Simulation summary

| crystal | symmetry | method | mobility of electrons in the photodiode [cm²/(V s)] | mobility of holes in the photodiode [cm²/(V s)] |
|---|---|---|---|---|
| S1 Se1 Zr1 | No. 156 | AMSET (on r2SCAN's bands) | 28.5 | 46.8 |